First-principles data

LaInN (P4/nmm) by DFT-PBEsol => in-plane Drude plasma frequency 4.908 eV, Drude plasma energy ħω_p along the c axis 1.256 eV, mean ρ_0 × λ over crystal directions 15.50 10⁻¹⁶ Ω m², basal-plane ρλ 11.11 10⁻¹⁶ Ω m², out-of-plane (c-axis) ρλ product 74.16 10⁻¹⁶ Ω m²